* tetragonal GaIn2Ti5 (I4/mmm, tetragonal): r2SCAN convex hull distance ΔE_hull 35 meV/atom, crystal binding energy relative to isolated atoms 4.17 eV/atom, total DOS at the Fermi energy 0.77 per eV per atom, unrenormalised electronic heat capacity coefficient 14.48 mJ/(mol K²), mass density 6.28 g/cm^3
* tetragonal Pd9MnTi2 (P4/mmm, tetragonal): r2SCAN convex hull distance ΔE_hull 0.0 meV/atom, crystal binding energy relative to isolated atoms 4.70 eV/atom, total DOS at the Fermi energy 0.42 per eV per atom, unrenormalised electronic heat capacity coefficient 11.9 mJ/(mol K²), mass density 10.36 g/cm^3